Simulation summary

orthorhombic strontium gallate (space group Ama2, no. 40) / r2SCAN / unit-cell volume 410.2 Å³ / number of atoms in the cell 28
sursassite (Mn2Al3Si3O11(OH)3) / revPBE / cell volume V 481.0 Å³ / number of formula units Z 2 / volume per atom 9.620 Å³
Ba3Sr4Ca (space group Immm) / r2SCAN / unit cell volume 937.0 Å³ / number of formula units Z 2
Li2CdI4 (space group I-4) / r²SCAN+rVV10 / unit cell volume (14 atoms) 498.8 Å³